When orthorhombic Sc$_{2}$Si$_{3}$ (scandium silicide) (Fdd2) is calculated with GGA-PBEsol, the electronic density of states near the Fermi level (within about 0.4 eV) is 0.384 states/eV per atom.
When monoclinic Sc$_{5}$GeS$_{5}$ (C2/m) is calculated with r²SCAN, the electronic density of states near the Fermi level (within about 0.4 eV) is 0.219 states/eV per atom, the Hill-averaged shear modulus G$_{H}$ is 58.50 GPa, the VRH Young's modulus is 142.2 GPa, the polycrystalline Poisson's ratio ν (Hill average) is 0.216, the v$_{L}$ (polycrystal) is 6.809 km s⁻¹ and the transverse elastic wave velocity in the polycrystal is 4.100 km s⁻¹.
When tetragonal intermetallic CaLaPrZn (I4/mmm) is calculated with HISS, the electronic density of states near the Fermi level (within about 0.4 eV) is 0.710 states/eV per atom, the spin polarization near the Fermi level is 12.23 % and the maximum local spin moment is 2.052 μB.
We ran HSE on Nb substituting for Ti in Ti2CAs (R-3m) (1 in 14) and found that its electronic density of states near the Fermi level (within about 0.4 eV) is 0.411 states/eV per atom.
We ran GGA-PBEsol on CsCl-type AlIr and found that its electronic density of states near the Fermi level (within about 0.4 eV) is 0.345 states/eV per atom.
We ran r2SCAN+SOC on monoclinic Hf$_{3}$V$_{4}$N$_{7}$ (hafnium vanadium nitride) (C2/m) and found that its electronic density of states near the Fermi level (within about 0.4 eV) is 0.286 states/eV per atom.
When a neutral vacancy on the bismuth sublattice (V$_{Bi}$) (site 2 of 2) in monoclinic ordered Sc$_{2}$As$_{0.5}$Sb$_{0.5}$Bi (P2/m) (32-atom host supercell) is calculated with GGA-PBEsol, the electronic density of states near the Fermi level (within about 0.4 eV) is 0.361 states/eV per atom.
We ran GGA-PBEsol on neutral hydrogen at an interstitial site (H$_{i}$) in tetragonal intermetallic Mg$_{14}$YSc (P4/mmm) (64-atom host supercell) and found that its electronic density of states near the Fermi level (within about 0.4 eV) is 0.510 states/eV per atom.
When a neutral vacancy on the platinum sublattice (V$_{Pt}$) (12-fold site) in monoclinic LaPt$_{3}$B (lanthanum platinum boride) (Pm) (30-atom host supercell) is calculated with r²SCAN, the electronic density of states near the Fermi level (within about 0.4 eV) is 0.236 states/eV per atom.
When Mg3Hf3NiPd5 (Cmm2) (at 16 GPa) is calculated with GGA-PBEsol, the electronic density of states near the Fermi level (within about 0.4 eV) is 0.648 states/eV per atom.
We ran GGA-PBEsol on W substituting for Mo in Zr2MoRh (P4/mmm) (1 in 8) and found that its electronic density of states near the Fermi level (within about 0.4 eV) is 0.797 states/eV per atom.
When trigonal Cr$_{3}$NbHf$_{2}$N$_{6}$ (chromium niobium hafnium nitride) (P3m1) (pressure: 2.5 GPa) is calculated with GGA-PBEsol, the electronic density of states near the Fermi level (within about 0.4 eV) is 0.408 states/eV per atom, the spin polarization near the Fermi level is 15.48 % and the maximum local spin moment is 2.390 μB.
When hexagonal VS$_{2}$ (vanadium sulfide) (P6$_{3}$/mmc) is calculated with r2SCAN+D3(BJ)+SOC, the electronic density of states near the Fermi level (within about 0.4 eV) is 0.391 states/eV per atom, the maximum local spin moment is 0.996 μB and the largest orbital moment magnitude on any atom is 0.012 μB.
When a neutral vacancy on the nitrogen sublattice (V$_{N}$) (next to 3 Nb and 3 Zr) in hexagonal HfZrNbN$_{3}$ (hafnium zirconium niobium nitride) (P-6m2) (48-atom host supercell) is calculated with GGA-PBEsol, the electronic density of states near the Fermi level (within about 0.4 eV) is 0.306 states/eV per atom.
We ran GGA-PBEsol on mercury replacing gold (Hg$_{Au}$) in triclinic intermetallic Au$_{2}$Cu$_{13}$ (P-1) (site fraction 1/4) and found that its electronic density of states near the Fermi level (within about 0.4 eV) is 0.299 states/eV per atom.
We ran HSE on platinum replacing copper (Pt$_{Cu}$) (next to 10 Co and 2 Cu) in monoclinic intermetallic Co$_{3}$Cu$_{2}$ (Cm) (site fraction 1/12) (remark: doubtful: the cells may be in different spin or electronic states, so their differences needn't come from the stated change) and found that its electronic density of states near the Fermi level (within about 0.4 eV) is 0.285 states/eV per atom, its spin polarization near the Fermi level is -27.15 %, its total spin magnetic moment of the cell is 35.74 μB and its maximum local spin moment is 2.189 μB.